DFT results

OFR2 predicts that BaMgSi3 (I-4m2, no. 119) has a formation energy of -0.19 eV/atom.